First-principles data

Calculations on hexagonal BiFTe [P63mc, no. 186] with r2SCAN+D4 yield an area-normalized exfoliation energy of 18.4 meV Å⁻².
Calculations on tetragonal lithium cobalt palladium fluoride LiCoPdF6 [P42nm, no. 102] with DFT (r2SCAN) yield a maximal altermagnetic spin-splitting energy of 0.21 eV, an average AM spin splitting of 0.038 eV and an energy of the lowest non-altermagnetic order relative to the lowest altermagnetic order of 0.0 meV per magnetic atom.
With DFT (r2SCAN), we obtain for tetragonal manganese iridium phosphide Mn2IrP2 [P42/nmc, no. 137] a maximum local magnetic moment of 3.43 μ_B, a magnetisation μ0M of 0.00 T, a spin polarization ratio at the Fermi energy (absolute value) of 0.0 % and an energy by which FM order is favored over the best competing order of -74.3 meV per magnetic atom.
Calculations on tetragonal bismuth scandium oxide BiScO4 [I41md, no. 109] with DFT (r2SCAN) yield a D_calc of 6.79 g cm⁻³ and an atomisation energy per atom of 5.07 eV atom⁻¹.
With r2SCAN+U, we obtain for orthorhombic CrGeO4 [Cmmm, no. 65] a maximum local magnetic moment of 1.91 μ_B, a magnetisation μ0M of 0.41 T, a spin polarization ratio at the Fermi energy (absolute value) of 100 % and an energy by which FM order is favored over the best competing order of 23 meV per magnetic atom.
Calculations on monoclinic copper(II) hydroxyfluoride (Cu(OH)F) [P21/c, no. 14] with DFT (r2SCAN) yield a D_calc of 4.22 g cm⁻³, an E_compound − E_competing phases of -16 meV/atom and an atomisation energy per atom of 3.80 eV atom⁻¹.
Calculations on GaN: the GaN(10−10) surface with 1 O and 3 H added, structure 8e8de2 with PBEsol yield an energy difference ΔE with respect to the starting configuration of -0.26 eV.
With DFT (PBE), we obtain for rhombohedral dilithium tungstate (Li2WO4) [R3, no. 146] a net spin moment of 0.00 μ_B/atom.
With hybrid DFT (HSE06), we obtain for orthorhombic sodium cadmium arsenide NaCdAs [Pnma, no. 62] a theoretical energy band gap of 0.23 eV.
Calculations on cubic strontium calcium oxide SrCa3O4 [Pm-3m, no. 221] with PBE+D3 (remark: doubtful: it includes the strain energy of another functional's geometry) yield a formation energy per atom of -2.96 eV atom⁻¹.
With r2SCAN+U, we obtain for monoclinic sodium iron iridium oxide NaFeIr2O8 [P2, no. 3] a maximum local magnetic moment of 3.74 μ_B, a magnetisation μ0M of 0.00 T, a spin polarization ratio at the Fermi energy (absolute value) of 0.0 % and an energy by which FM order is favored over the best competing order of -34 meV per magnetic atom.
With DFT (PBE), we obtain for rhombohedral magnesium iron titanium oxide Mg2FeTiO6 [R3, no. 146] a maximum local magnetic moment of 1.57 μ_B, a magnetisation μ0M of 0.23 T and an energy by which FM order is favored over the best competing order of 0.0 meV per magnetic atom.